## C1 Fe1 Y1 in #74
r2SCAN+SOC results
orbital moments (spins along c, Fe): 0.065 μB
orbital moments (spins along c, C): -0.003 μB
orbital moments (spins along a, Y): 0.002 μB
orbital moments (spins along a, C): 0.004 μB

## TlPbI3 in Cmcm, holes
HSE06+SOC results
Seebeck coefficient at 300 K (doping 1e+18 per cm³): 543 μV/K
Seebeck coefficient at 300 K (doping 1e+19 per cm³): 350 μV/K
Seebeck coefficient at 300 K (doping 1e+20 per cm³): 180 μV/K
Seebeck coefficient at 300 K (doping 1e+21 per cm³): 49 μV/K

## Ba2SrAu6 in P6/mmm
PET-OMAD-S (machine-learned potential) results
elastic constant C44: 18.92 GPa
Poisson's ratio (Hill average): 0.347
longitudinal speed of sound in a polycrystal: 2.623 km/s
transverse speed of sound in a polycrystal: 1.268 km/s
elastic Debye temperature: 142.6 K

## Ba2 O6 Sr1 Te1 in #148, Li_Sr defect
r2SCAN with HSE06 band edges results
unpaired electrons (charge +1): 0.00
unpaired electrons (charge 0): 1
unpaired electrons (charge -1): 0.00

## Rh3 Ti1 Zr2 in #123
r2SCAN results
shear modulus: 37 GPa
Young's modulus: 104 GPa

## Al3 Fe2 Si1 in #227, As_Al defect, 1 in every 12 substituted
PBEsol results
density of states within about 0.4 eV of the Fermi level: 0.578 states/eV per atom

## C₅H₁₁NO in #43
r2SCAN+rVV10 results
mean Bader basin volume (C): 7.6 Å³
mean Bader basin volume (H): 6.3 Å³
mean Bader basin volume (O): 15.8 Å³
mean Bader basin volume (N): 12.5 Å³

## Bi1 La3 Pt1 in #62
r2SCAN+rVV10 results
field gradient Vzz (Bi): 9.31 ×10²¹ V/m²
field gradient's asymmetry (Bi): 0.26
quadrupole coupling size (Bi): 95.0 MHz
highest NQR line (Bi): 15.7 MHz